At the r²SCAN level, KSiH3 in P21/m, monoclinic shows a cell volume V of 161.0 Å³, a number of formula units Z of 2 and a volume per atom of 16.10 Å³.
According to r2SCAN+U+rVV10, Tl3CaMn2Cl9 in P-3m1, trigonal has a cell volume V (15 atoms) of 396.6 Å³.
At the PBE+D3 level, thiospinel ZnCr2S4 (remark: D3 may have made this false) shows a cell volume V (Z = 8) of 989.5 Å³.
At the PET-OMat-S (machine-learned potential) level, Fe4CoAl in P4/mmm shows a cell volume V (Z = 1) of 69.78 Å³ and a volume per atom of 11.63 Å³.
According to HSEsol, CsAs3O6 in P21, monoclinic has a cell volume V of 391.4 Å³, a number of atoms in the cell of 20 and a volume per atom of 19.57 Å³.
According to vdW-DF-cx, CsVO3 in Pbcm has a cell volume V (Z = 4) of 380.0 Å³ and a volume per atom of 19.00 Å³.
At the GGA-PBE level, SrN2 in I4/mmm, tetragonal shows a cell volume V of 92.94 Å³ and a number of atoms in the cell of 6.
At the MACE-MPA-0 (machine-learned potential) level, Ta2NbWCo12 in I4/mmm, tetragonal shows a cell volume V of 386.3 Å³ and a number of atoms in the cell of 32.
At the GGA-PBE level, polar orthorhombic HfO2 in Pca21, orthorhombic shows a cell volume V of 133.0 Å³, a number of formula units Z of 4 and a volume per atom of 11.09 Å³.
At the r2SCAN+rVV10 level, Cs2P3 in Fmmm, orthorhombic shows a cell volume V (40 atoms) of 1400 Å³.
At the r²SCAN level, RbLi3TiO4 in I4/m, tetragonal shows a cell volume V (Z = 8) of 887.0 Å³ and a volume per atom of 12.32 Å³.
According to r²SCAN, Hf6Co4Cu5Au in Amm2, orthorhombic has a cell volume V of 495.5 Å³, a number of atoms in the cell of 32 and a volume per atom of 15.48 Å³.
At the rev-vdW-DF2 level, ScKF4 in P4/mmm, tetragonal shows a cell volume V of 81.83 Å³, a number of atoms in the cell of 6 and a volume per atom of 13.64 Å³.
According to GGA-PBEsol, Pb3HfZrRuO9 in P3m1, trigonal has a cell volume V (Z = 1) of 202.3 Å³.
At the r2SCAN+rVV10 level, CuMg2I2Br3 in P21/m, monoclinic shows a cell volume V of 459.0 Å³ and a number of formula units Z of 2.
At the r2SCAN+rVV10 level, RbNbS3 in Cmc21 shows a cell volume V (20 atoms) of 533.8 Å³ and a volume per atom of 26.69 Å³.